Calculated properties

With r2SCAN, we obtain for LaInO3 (lanthanum indium oxide) (P63/mmc, hexagonal) (-2% uniaxial strain along [11-20]) a strain energy per atom of 2.707 meV atom⁻¹ and a uniaxial tensile stress (negative in compression) of -2.766 GPa.
With MACE-MPA-0 (machine-learned potential), we obtain for LaNi2P2 (I4/mmm, tetragonal) a lowest q = 0 optical phonon frequency ν_opt (minus sign if imaginary) of 53.81 cm^-1.
With r2SCAN, we obtain for double perovskite Ba2ZnOsO6 an electronic density of states at the Fermi level N(EF) of 0.54 per eV per atom.
With r2SCAN, we obtain for NaFeTiS3 (P21/m) an electron effective mass along b of 0.48 m_e and an effective mass of electrons along the crystallographic a axis of 2.1 m_e.
With r2SCAN, we obtain for ordered Ba0.5Ca0.5Pt2 (F-43m, cubic) a computed band gap of 0.0 eV.
With PET-OMat-S (machine-learned potential), we obtain for Ba2Au3In4Ga (P-4m2, tetragonal) (-1% biaxial strain in the (100) plane) a V/N of 27 Å3/atom.
Calculations on Pd9CuGa2 (P4/mmm, tetragonal) with r2SCAN yield a Pd 4d PDOS per atom integrated over occupied states of 9.3, an occupied Pd 4d band center relative to the Fermi level of -2.74 eV, a Cu 3d PDOS per atom integrated over occupied states of 9.7, an occupied Cu 3d band center relative to the Fermi level of -2.27 eV, a Ga 4s PDOS per atom integrated over occupied states of 1.2 and an occupied Ga 4s band center relative to the Fermi level of -6.77 eV.
Calculations on Sr2PdPt2 (C2/c) with r2SCAN yield an electronic density of states at the Fermi level N(EF) of 0.34 per eV per atom.
With HSE06, we obtain for Cs4AgCa3F12 (Im-3m, cubic) a maximum magnitude of the atomic-sphere moment μ(Ag) of 0.65 Bohr magnetons and a maximum magnitude of the atomic-sphere moment μ(F) of 0.10 Bohr magnetons.
Calculations on Ca2Pd3Au (R-3m, rhombohedral) with r2SCAN yield a nearest-neighbour bond length d(Pd–Au) of 2.73 Å and a nearest-neighbour bond length d(Ca–Pd) of 3.21 Å.
With RPA@r2SCAN, we obtain for CaF2 (Fm-3m) (started as Immm) a ΔE vs. fluorite phase of -1.380 meV atom⁻¹.
With r2SCAN, we obtain for Ag3HfF7 (Cm, monoclinic) an upper limit of the energy barrier to polarisation reversal of 103 meV atom⁻¹, an upper bound on the polar well depth of 73.8 meV atom⁻¹, an upper bound on the ideal switching field of 121 MV/cm and an energy of the nonpolar reference structure relative to the polar phase of 95.0 meV atom⁻¹.
With r2SCAN shifted to the HSE06 gap, we obtain for double perovskite Sr2CaUO6 a direct absorption edge (α = 1 μm⁻¹) of 4.90 eV, a computed E_onset − Eg of 0.76 eV, a direct absorption edge (α = 10 μm⁻¹) of 5.19 eV, a direct absorption coefficient at 589 nm of 0.00 per μm and an ideal solar cell efficiency for a 0.5 μm thick absorber with direct absorption only of 0.0 %.
With r2SCAN, we obtain for NbV3Ga2 (C2/m, monoclinic) a L* of 79, an a* of 1, a yellowness (b*) of 0.00 and a C*ab of 1.
Calculations on 121Sb Mössbauer spectroscopy of Ba2Au3SnSb4 (P-4m2, tetragonal) with r2SCAN+rVV10 yield an average Mössbauer isomer shift (IS) referenced to InSb of -0.84 mm/s.
Calculations on LaCu4Ga (F-43m) with r2SCAN yield a conduction-band density-of-states effective mass of 1.2 m_e, an electron effective density of states (Nc) at room temperature of 3.3e+19 cm^-3, an energy difference between the first and second conduction bands of 0.00 eV, an effective hole mass of 0.61 m_e, a density of states effective mass of holes of 2.1 m_e and a valence-band effective DOS at room temperature of 7.7e+19 cm^-3.